{"formula": "Bi15Po2O16Cl15", "sg": "#8", "xc": "HSE06+D3", "calculated band gap with spin-orbit coupling [eV]": 1.35, "density [g/cm³]": 8.11, "energy above competing phases [meV/atom]": 34}
{"formula": "Cu6Br5Cl", "sg": "#156", "xc": "r2SCAN+rVV10", "hole mass (in the ab plane) [m_e]": 4.8, "hole mass (along c) [m_e]": 3.5}
{"formula": "Au4Ag3", "sg": "#71", "xc": "DFT-r2SCAN", "volume [Å³ per atom]": 17.4}
{"formula": "NiAgBi2", "sg": "P-3m1", "xc": "DFT-r2SCAN", "remark": "metallic, and in good metals electrons carry most of the heat", "bulk over shear modulus": 2.81, "longitudinal sound speed [km/s]": 3.23, "transverse sound speed [km/s]": 1.59, "mean sound speed [km/s]": 1.78, "Debye temperature [K]": 188, "minimum lattice thermal conductivity [W/(m K)]": 0.45}